Calculations on a neutral iodine antisite on the chlorine site in Cs2PdI2Cl4 (I4/mmm, No. 139) (calculated in a cell of 36 atoms) with GW (G₀W₀@r²SCAN) yield a calculated widest band gap in the vicinity of the Fermi level of 1.479 eV and a calculated gap between the highest occupied and lowest unoccupied levels of 1.479 eV.

Calculations on ordered Ag2Al0.5Ga0.5 (Pmc21, No. 26) with r2SCAN meta-GGA yield a ΔHf of 0.0 eV/atom.

Calculations on the cadmium scandium gold silicide CdScAu2Si2 (P-6m2, No. 187) with PET-OMAD-S (machine-learned potential) yield an elastic stiffness c44 of 37.93 GPa, a ν_VRH of 0.318, a polycrystalline longitudinal sound velocity of 4.170 km s⁻¹, a polycrystalline transverse sound velocity of 2.156 km s⁻¹ and an elastic Debye temperature θD of 276.5 K.

Calculations on intermetallic Zr2CrHf2Mn (Cmcm, No. 63) (lattice parameters set to Zr2CrTi2Mn values) with HSE06 hybrid DFT (remark: doubtful: it relaxed to a cell whose proportions differ from the given one's by over 8%) yield a DOS within ~0.4 eV of EF of 0.595 states/eV per atom.

With r²SCAN+SOC, we obtain for the lithium magnesium scandium sulfide LiMg2ScS4 (P2/m, No. 10) a valence-band ΔSO of 0.091 eV, a spin-orbit-induced spin splitting in the valence band of 0.00 meV, a valence-band spin-splitting constant of 0.00 eV Å, a conduction band spin-splitting energy of 0.00 meV and a k-linear conduction-band spin-splitting coefficient of 0.00 eV Å.

Calculations on Cu2(SeO3)2·H2O (P21/c, No. 14) with r2SCAN meta-GGA yield a G-modulus of 24.0 GPa, an E of 61.2 GPa, a Poisson's ratio of 0.28, a calculated density of 4.29 g/cm^3, a bulk modulus of elasticity of 40.5 GPa and a Ranganathan–Ostoja-Starzewski anisotropy index of 0.97.

Calculations on a neutral Al-on-As antisite (site 5 of 7) in In3Ga3AlAs7 (P1) (28-atom cell, from the pure elements) with HSE06 hybrid DFT (remark: doubtful: it includes the strain energy of another functional's geometry) yield a defect formation energy of 3.0 eV.

Calculations on L21 PrCu2In with r²SCAN, from the optical spectrum yield an intraband plasma frequency of 4.30 eV.

With r2SCAN meta-GGA, we obtain for intermetallic Rh3In2Sn2 (R-3m, No. 166) an average QTAIM charge of Rh of -0.78 e, an average QTAIM charge of In of 0.53 e and an average QTAIM charge of Sn of 0.64 e.

Calculations on intermetallic Sc2Pd9Ag (P4/mmm, No. 123) with r2SCAN meta-GGA yield a principal EFG component Vzz at the Sc site of -0.32 ×10²¹ V/m², an asymmetry parameter of the electric field gradient at Sc of 0.00, an absolute value of the nuclear quadrupole coupling constant of scandium of 1.69 MHz and a highest NQR transition frequency for Sc of 0.362 MHz.

Calculations on Pb6SSeTe4 (Cm) (-1% biaxial strain in the (100) plane) with r2SCAN meta-GGA yield an E(ε) − E(0) of 2.053 meV atom⁻¹ and a direction-averaged in-plane stress σip (positive for tension) of -1.027 GPa.

With DFT (PBEsol), we obtain for In2SSe2 (Cc, No. 9) an average volume per atom of 28 Å3/atom.

Calculations on intermetallic Y2RuZn16 (R3m, No. 160) with r2SCAN meta-GGA yield an average volume per atom of 15 Å3/atom.

Calculations on the niobium cobalt boride NbCo2B4 (Immm, No. 71) with r2SCAN meta-GGA yield a bulk elastic modulus of 304 GPa.

Calculations on Ca5PdAu4 (P4/mmm) with r2SCAN meta-GGA yield a bulk elastic modulus of 57 GPa.

With r²SCAN+rVV10, we obtain for DyNpPo4 (Imm2, No. 44) a bulk resistivity times mean free path along the axis where the product is largest of 112 ×10⁻¹⁶ Ω m² and a transport spin polarization of -21 %.